Simulation summary

At the r2SCAN level, Zr₃N₂ (P-3m1, #164) shows an E above hull of 72 meV per atom, an E_coh of 6.87 eV/atom, a density of states at the Fermi level of 0.50 per eV per atom, a band value of the electronic specific heat coefficient of 5.90 mJ/(mol K²) and a density of 6.92 g/cm³. According to r2SCAN, Hf2Rh3Zn (P-3m1) has an E above hull of 33 meV per atom, an E_coh of 5.97 eV/atom, a density of states at the Fermi level of 0.66 per eV per atom, a band value of the electronic specific heat coefficient of 9.42 mJ/(mol K²), a density of 12.72 g/cm³ and a ΔHf (incl. SOC) of -0.888 eV/atom. According to r2SCAN, RuNiY₂ (P4/mmm, #123) has an E above hull of 19 meV per atom, an E_coh of 5.13 eV/atom, a density of states at the Fermi level of 0.39 per eV per atom, a band value of the electronic specific heat coefficient of 3.72 mJ/(mol K²) and a density of 7.20 g/cm³. At the r2SCAN level, Zn₂CaGe₂ (I4/mmm, #139) shows an E above hull of 23 meV per atom, an E_coh of 2.93 eV/atom, a density of states at the Fermi level of 0.21 per eV per atom, a band value of the electronic specific heat coefficient of 2.45 mJ/(mol K²) and a density of 5.47 g/cm³. According to r2SCAN, Ba2Sn8Sb (P-1) has an E above hull of 123 meV per atom, an E_coh of 3.27 eV/atom, a density of states at the Fermi level of 0.42 per eV per atom, a band value of the electronic specific heat coefficient of 11.0 mJ/(mol K²), a density of 6.55 g/cm³ and a ΔHf (incl. SOC) of -0.294 eV/atom. According to r2SCAN+rVV10, GaMgBa₂ (R3m, #160) has an E above hull of 86 meV per atom, an E_coh of 2.55 eV/atom, a density of states at the Fermi level of 0.63 per eV per atom, a band value of the electronic specific heat coefficient of 5.96 mJ/(mol K²) and a density of 3.58 g/cm³. At the r2SCAN level, Ni₂LaBaP₂ (P-3m1, #164) shows an E above hull of 62 meV per atom, an E_coh of 4.76 eV/atom, a density of states at the Fermi level of 0.35 per eV per atom, a band value of the electronic specific heat coefficient of 4.98 mJ/(mol K²) and a density of 6.12 g/cm³. At the r2SCAN level, Sc3Ag8 (C2/m) shows an E above hull of 48 meV per atom, an E_coh of 3.38 eV/atom, a density of states at the Fermi level of 0.47 per eV per atom, a band value of the electronic specific heat coefficient of 12.1 mJ/(mol K²) and a density of 8.29 g/cm³. At the r2SCAN level, Pd3Bi2Se (C2/c) shows an E above hull of 95 meV per atom, an E_coh of 3.47 eV/atom, a density of states at the Fermi level of 0.36 per eV per atom, a band value of the electronic specific heat coefficient of 5.10 mJ/(mol K²), a density of 11.08 g/cm³ and a ΔHf (incl. SOC) of -0.201 eV/atom. According to r2SCAN, Dy5Ru19P12 (P-62m) has an E above hull of 0.0 meV per atom, a density of states at the Fermi level of 0.42 per eV per atom, a band value of the electronic specific heat coefficient of 35.6 mJ/(mol K²) and a density of 9.72 g/cm³. At the r2SCAN level, Fe₁₄TiGe (Cmmm, #65) shows an E above hull of 31 meV per atom, an E_coh of 4.68 eV/atom, a density of states at the Fermi level of 0.49 per eV per atom, a band value of the electronic specific heat coefficient of 18.6 mJ/(mol K²) and a density of 7.79 g/cm³. At the r2SCAN level, Ni₁₀YCa (Pmmm, #47) shows an E above hull of 0.0 meV per atom, an E_coh of 4.58 eV/atom, a density of states at the Fermi level of 0.76 per eV per atom, a band value of the electronic specific heat coefficient of 21.5 mJ/(mol K²) and a density of 7.44 g/cm³. At the r2SCAN level, AlCo₃Y₂Ge₄ (P-4m2, #115) shows an E above hull of 96 meV per atom, an E_coh of 4.66 eV/atom, a density of states at the Fermi level of 0.46 per eV per atom, a band value of the electronic specific heat coefficient of 10.9 mJ/(mol K²) and a density of 6.84 g/cm³. According to r2SCAN, In₉MgSc₂ (P4/mmm, #123) has an E above hull of 30 meV per atom, an E_coh of 2.88 eV/atom, a density of states at the Fermi level of 0.45 per eV per atom, a band value of the electronic specific heat coefficient of 12.8 mJ/(mol K²) and a density of 6.87 g/cm³. According to r2SCAN, Ta4NbIr5 (P4/mmm) has an E above hull of 8 meV per atom, an E_coh of 8.03 eV/atom, a density of states at the Fermi level of 0.70 per eV per atom, a band value of the electronic specific heat coefficient of 16.6 mJ/(mol K²), a density of 18.64 g/cm³ and a ΔHf (incl. SOC) of -0.641 eV/atom. According to r2SCAN+rVV10, CuInSe2 (P-4m2) has an E above hull of 0.0 meV per atom, an E_coh of 3.58 eV/atom, a density of states at the Fermi level of 0.003 per eV per atom, a band value of the electronic specific heat coefficient of 0.028 mJ/(mol K²) and a density of 5.77 g/cm³. As measured, CuInSe2 (I-42d) has a cohesive energy of 3.239 eV per atom (heat of atomization) and a density of 5.65 g/cm³ (298 K).